We ran r2SCAN on Ni<sub>3</sub>AgIn<sub>2</sub>Bi (space group Cm) and found that its cell volume is 249.6 Å³, its number of formula units Z is 2 and its volume per atom is 17.83 Å³.
When Ba<sub>3</sub>ZrNb<sub>2</sub>O<sub>9</sub> (space group P-3m1) is calculated with HSE06, the cell volume (15 atoms) is 209.7 Å³.
When C<sub>10</sub>H<sub>14</sub>MnN<sub>8</sub>O<sub>2</sub> (space group P-1) is calculated with r2SCAN+rVV10, the cell volume is 341.6 Å³, the number of atoms in the cell is 35 and the volume per atom is 9.760 Å³.
We ran PBE on MgH<sub>2</sub>P<sub>2</sub>O<sub>5</sub> (space group Fdd2) and found that its cell volume (80 atoms) is 1994 Å³.
When KTlO (space group C2/m) is calculated with r2SCAN+rVV10, the cell volume (Z = 4) is 272.6 Å³.
We ran r2SCAN+rVV10 on K2Tb2US6 (space group C2/m) and found that its cell volume (22 atoms) is 617.8 Å³.
When RuCrCN (space group P6<sub>3</sub>mc) is calculated with PBEsol, the cell volume is 71.46 Å³, the number of formula units Z is 2 and the volume per atom is 8.932 Å³.
We ran r2SCAN+rVV10 on TiO<sub>2</sub> (space group Pna2<sub>1</sub>) and found that its cell volume (Z = 4) is 286.8 Å³.
When Sr<sub>3</sub>HgSnS<sub>4</sub>F<sub>4</sub> (space group C222<sub>1</sub>) is calculated with r2SCAN, the cell volume (Z = 4) is 1133 Å³.
We ran rev-vdW-DF2 on TiGeO4 (space group P-4m2) and found that its cell volume (Z = 1) is 59.59 Å³.
We ran LDA on Re<sub>2</sub>MoTe<sub>6</sub> (space group P-6m2) and found that its cell volume (9 atoms) is 225.9 Å³ and its volume per atom is 25.10 Å³.
We ran r2SCAN on CuTaO3 (space group C2/m) and found that its cell volume (Z = 8) is 580.8 Å³.
When Ta5Mo (space group P4/mmm) is calculated with HSE06, the cell volume is 105.7 Å³, the number of formula units Z is 1 and the volume per atom is 17.62 Å³.
We ran r2SCAN on YPu<sub>4</sub>O<sub>10</sub> (space group I4/m) and found that its cell volume is 385.2 Å³ and its number of atoms in the cell is 30.
We ran r2SCAN on V2W10N13 (space group P4/mbm) and found that its cell volume (50 atoms) is 551.0 Å³.
When VFeGa (space group I4mm) is calculated with r2SCAN+rVV10, the cell volume is 72.84 Å³ and the number of formula units Z is 2.